formula	space group	method	remark	result
In4P2BiSb	#115	PBEsol	without LO-TO splitting	highest zone-center phonon 286 cm⁻¹
Cs4InBr5	#79	r²SCAN+rVV10	-	gap slope with pressure -97.5 meV/GPa; calculated gap slope with log volume 1.18 eV; calculated least direct gap slope with log volume 1.00 eV; hydrostatic bulk modulus 12.1 GPa
Tl4Ba3O9	R3	r²SCAN	-	distance to the next valence band 0.00 eV
HfRuTe	#216	r²SCAN	-	magnetic moment 0.00 μB per atom
V2C(110)/Cu3Au(111) interface	-	r²SCAN+rVV10	-	work of separation 3.27 J/m²; work of adhesion (at most twice the metal's surface energy) 3.26 J/m²; contact angle 0 degrees; spacing 1.72 Å
Mo5Al22	#43	r²SCAN	-	mean Bader basin volume (Mo) 26.3 Å³; mean Bader basin volume (Al) 12.7 Å³
YC (yttrium monocarbide)	#63	RPA@r²SCAN	-	formation energy -0.04 eV per atom
MgSn2	#166	r²SCAN	-	calculated band gap with spin-orbit coupling 0.00 eV